{"formula": "Ba2SiTe2S2", "sg": "P21/m", "xc": "r2SCAN+rVV10", "electrons per atom (filled shells, Ba 5p)": 6.0, "band centre from the valence band top (filled shells, Ba 5p) [eV]": -12.77, "electrons per atom (filled shells, Si 3p)": 2.4, "electrons per atom (filled shells, Te 5s)": 1.8, "band centre from the valence band top (filled shells, Te 5s) [eV]": -10.23, "electrons per atom (filled shells, Te 5p)": 4.9}